DFT results

## La3SrTe4 (Cmmm, orthorhombic)
r2SCAN+rVV10, from the optical spectrum results
intraband plasma energy ħω_p: 3.87 eV

## C14 Ni3Ta2Si
r2SCAN, from the optical spectrum results
intraband plasma energy ħω_p: 3.42 eV